Computed values

* Zr5ReOs4 in P4/mmm, no spin: DFT-r2SCAN cell volume per atom 17.6 Å^3/atom
* La2Pt6Si in C2/m, no. 12: DFT-r2SCAN lightness (L*) 79, CIELAB a* 2, CIELAB b* 6, CIELAB chroma 6
* Pr3WO6Cl3 in P63/m, no. 176: DFT-r2SCAN mean polar LO phonon energy 51 meV
* Bi2MnSe4 in Fd-3m, no. 227: r2SCAN+rVV10 calculated electronic band gap 1.52 eV
* Tc2IrN in P-6m2, no. 187: DFT-r2SCAN cell volume per atom 11.9 Å^3/atom
* Y8GeBi3Te4 in R-3m, no. 166: r2SCAN+rVV10 magnitude of the Bi quadrupole coupling constant 38.6 MHz, Bi NQR frequency ν_NQR (highest line) 6.44 MHz
* CsLaPb2O6 in P4/mmm, no. 123: SevenNet-0 (machine-learned potential) heat of formation -1.60 eV atom⁻¹
* SrLaAgGe in F-43m, no. 216: DFT-PBEsol wavenumber of the lowest-lying optical phonon at the Brillouin zone centre (negative if imaginary) 73.91 1/cm, e-ph coupling constant 0.136, electronic mean free path ℓ at room temperature 24.02 nm